Computed values

crystal, space group, case, functional, result
Cl4CuNa2, C2/m, -, r2SCAN+U, AFM ordering temperature (T_N) 3.0 K; T_ord (mean field) 4.4 K; paramagnetic Curie temperature θ_p -4.4 K; magnon bandwidth W 2.3 meV; max. magnon speed 1.8 km/s; minimum spin-wave velocity 0.35 km/s
Li2IBr·2H2O, Pmm2, -, r2SCAN + spin-orbit coupling, VB spin splitting 0.00 meV; spin-orbit-induced spin splitting in the conduction band 0.00 meV
O7P2Pd, P2_1/c, temp. 600 K, r²SCAN, median phonon MFP for thermal transport 32 nm; median group velocity of heat-carrying phonons 3.5 km/s; median phonon lifetime (heat-carrying modes) 8.1 ps
CuS2Sc, R3m, -, r²SCAN, E_hull 32 meV atom⁻¹; E_coh 4.92 eV per atom; crystallographic density D_x 3.87 g/cc